1. orthorhombic La2Cu2Ge3 (Cmcm): r2SCAN 5d-projected electron count per La site in the occupied bands 2.3, normalized first moment of the occupied La 5d projected density of states about E_F -2.70 eV, 4f-projected electron count per La site in the occupied bands 0.2, normalized first moment of the occupied La 4f projected density of states about E_F -2.00 eV, 3d-projected electron count per Cu site in the occupied bands 9.7, normalized first moment of the occupied Cu 3d projected density of states about E_F -3.21 eV
2. monoclinic K2U2TiSe6 (C2/m): r²SCAN+rVV10 3p-projected electron count per K site in the occupied bands 6.0, normalized first moment of the occupied K 3p projected density of states about E_F -14.78 eV, 6d-projected electron count per U site in the occupied bands 2.3, 5f-projected electron count per U site in the occupied bands 2.9, normalized first moment of the occupied U 5f projected density of states about E_F -0.93 eV, 3d-projected electron count per Ti site in the occupied bands 2.6
3. tetragonal WRh2Zn (P4/mmm): r2SCAN 5d-projected electron count per W site in the occupied bands 4.8, normalized first moment of the occupied W 5d projected density of states about E_F -3.01 eV, 4d-projected electron count per Rh site in the occupied bands 8.4, normalized first moment of the occupied Rh 4d projected density of states about E_F -2.84 eV, 3d-projected electron count per Zn site in the occupied bands 10, normalized first moment of the occupied Zn 3d projected density of states about E_F -7.09 eV
4. MnRuIr2 (P4/mmm): r2SCAN 3d-projected electron count per Mn site in the occupied bands 5.6, normalized first moment of the occupied Mn 3d projected density of states about E_F -2.98 eV, 4d-projected electron count per Ru site in the occupied bands 7.2, normalized first moment of the occupied Ru 4d projected density of states about E_F -3.17 eV, 5d-projected electron count per Ir site in the occupied bands 7.9, normalized first moment of the occupied Ir 5d projected density of states about E_F -3.61 eV
5. KTl2BrF2 (P21/m): r²SCAN+rVV10 3p-projected electron count per K site in the occupied bands 6.0, occupied K 3p band centre relative to the VBM -11.75 eV, 6s-projected electron count per Tl site in the occupied bands 1.7, occupied Tl 6s band centre relative to the VBM -3.35 eV, 6p-projected electron count per Tl site in the occupied bands 0.7, occupied Tl 6p band centre relative to the VBM -2.65 eV
6. orthorhombic Sr3GaN3 (Pnma): r2SCAN 4s-projected electron count per Ga site in the occupied bands 0.9, occupied Ga 4s band centre relative to the VBM -6.53 eV, 4p-projected electron count per Ga site in the occupied bands 1.3, occupied Ga 4p band centre relative to the VBM -3.60 eV, 2p-projected electron count per N site in the occupied bands 4.6, occupied N 2p band centre relative to the VBM -1.25 eV
7. monoclinic Bi12NiO20 (C2): r²SCAN+U 6s-projected electron count per Bi site in the occupied bands 1.7, occupied Bi 6s band centre relative to the VBM -8.34 eV, 6p-projected electron count per Bi site in the occupied bands 1.4, occupied Bi 6p band centre relative to the VBM -3.55 eV, 3d-projected electron count per Ni site in the occupied bands 7.9, occupied Ni 3d band centre relative to the VBM -4.37 eV
8. tetragonal BaCuZnGe2 (I-4m2): r2SCAN 5p-projected electron count per Ba site in the occupied bands 6.0, normalized first moment of the occupied Ba 5p projected density of states about E_F -13.26 eV, 3d-projected electron count per Cu site in the occupied bands 9.8, normalized first moment of the occupied Cu 3d projected density of states about E_F -2.91 eV, 3d-projected electron count per Zn site in the occupied bands 10, normalized first moment of the occupied Zn 3d projected density of states about E_F -7.51 eV
9. orthorhombic SrZr5N7 (Cmcm): r2SCAN 4d-projected electron count per Zr site in the occupied bands 2.2, normalized first moment of the occupied Zr 4d projected density of states about E_F -4.53 eV, 2p-projected electron count per N site in the occupied bands 4.2, normalized first moment of the occupied N 2p projected density of states about E_F -4.12 eV
10. tetragonal Y2MgCo (P4/mmm): r2SCAN 4d-projected electron count per Y site in the occupied bands 2.4, normalized first moment of the occupied Y 4d projected density of states about E_F -1.57 eV, 3d-projected electron count per Co site in the occupied bands 7.8, normalized first moment of the occupied Co 3d projected density of states about E_F -2.02 eV
11. tetragonal Y2RuCu3Ga4 (P-4m2): r2SCAN 4s-projected electron count per Ga site in the occupied bands 1.2, normalized first moment of the occupied Ga 4s projected density of states about E_F -6.78 eV, 4p-projected electron count per Ga site in the occupied bands 2.5, normalized first moment of the occupied Ga 4p projected density of states about E_F -2.92 eV
12. triclinic C20H23N3O6S2 (P1): r²SCAN+rVV10 2p-projected electron count per C site in the occupied bands 2.8, occupied C 2p band centre relative to the VBM -5.91 eV, 1s-projected electron count per H site in the occupied bands 0.6, occupied H 1s band centre relative to the VBM -6.70 eV, 2p-projected electron count per O site in the occupied bands 4.7, occupied O 2p band centre relative to the VBM -4.46 eV
13. tetragonal Y4Fe3Ga16 (P4/mmm): r2SCAN 4d-projected electron count per Y site in the occupied bands 2.4, normalized first moment of the occupied Y 4d projected density of states about E_F -2.82 eV, 3d-projected electron count per Fe site in the occupied bands 6.8, normalized first moment of the occupied Fe 3d projected density of states about E_F -2.43 eV, 4s-projected electron count per Ga site in the occupied bands 1.1, normalized first moment of the occupied Ga 4s projected density of states about E_F -6.56 eV
14. tetragonal Ti2RhGa2 (P4/mbm): r2SCAN 3d-projected electron count per Ti site in the occupied bands 2.8, normalized first moment of the occupied Ti 3d projected density of states about E_F -1.77 eV, 4d-projected electron count per Rh site in the occupied bands 8.3, normalized first moment of the occupied Rh 4d projected density of states about E_F -2.70 eV, 4s-projected electron count per Ga site in the occupied bands 1.1, normalized first moment of the occupied Ga 4s projected density of states about E_F -7.20 eV
15. rhombohedral TlAg2CeBr6 (R3): r²SCAN+U 6s-projected electron count per Tl site in the occupied bands 2.0, occupied Tl 6s band centre relative to the VBM -3.94 eV, 6p-projected electron count per Tl site in the occupied bands 0.8, 4d-projected electron count per Ag site in the occupied bands 9.9, occupied Ag 4d band centre relative to the VBM -2.30 eV, 5d-projected electron count per Ce site in the occupied bands 1.6
16. cubic MnCuAuZn (F-43m): r2SCAN 3d-projected electron count per Mn site in the occupied bands 5.6, normalized first moment of the occupied Mn 3d projected density of states about E_F -3.31 eV, 3d-projected electron count per Cu site in the occupied bands 9.8, normalized first moment of the occupied Cu 3d projected density of states about E_F -3.08 eV, 5d-projected electron count per Au site in the occupied bands 9.7, normalized first moment of the occupied Au 5d projected density of states about E_F -5.46 eV